{"compound": "Al1 N1", "system": "fixed GaN cell", "method": "r2SCAN", "lowest optical phonon frequency at Γ (imaginary shown as negative) [1/cm]": 245.8, "mean high-frequency relative permittivity": 4.367, "mean long-wavelength refractive index": 2.090, "birefringence Δn (ne − no)": 0.052, "experiment": "unstrained Al1 N1 (P63mc): electronic permittivity = 4.6; unstrained Al1 N1 (wurtzite, P63mc): refractive index = 2.15 (300 K, infrared)"}
{"compound": "F2 N1 U1", "space_group": "Cmcm", "method": "r2SCAN+rVV10", "bulk elastic modulus [GPa]": 98}
{"compound": "zinc-blende AlP", "system": "under biaxial strain of +2% in the (001) plane", "method": "GW (G0W0 from PBE)", "calculated band gap [eV]": 2.10, "experiment": "unstrained AlP (F-43m): band gap = 2.43 eV"}
{"compound": "Rh1 Te1", "space_group": "Fm3̄m", "method": "r2SCAN", "formation energy [eV/atom]": -0.11}
{"compound": "Cl4 S1", "space_group": "P1̄", "method": "r2SCAN+D4", "crystallographic density Dx [g/cm3]": 2.01, "energy relative to competing phases [meV per atom]": 42}
{"compound": "Al8 B12 Ca3", "space_group": "P4/mmm", "method": "PBEsol", "crystallographic density Dx [g/cm3]": 2.52, "density of states at the Fermi level [per eV per atom]": 0.16}
{"compound": "As2 Ni4 Zr1", "space_group": "P4₂/mnm", "method": "r2SCAN", "mismatch between the occupied parts of the Ni d band and the palladium d band [eV]": 0.47}
{"compound": "In1 O7 Sc1 Si2", "space_group": "C2", "system": "Zn_{In}, 1-in-4 replacement", "method": "r2SCAN", "ΔE_sub [eV]": 3.18}